First-principles data

Within r2SCAN meta-GGA, a neutral vacancy on the P sublattice (V_P) in tetragonal Fe5B2P [I4/mcm] (P-rich) is found to have a unrelaxed formation energy of 2.37 eV and a change of net moment of 2.6 μB.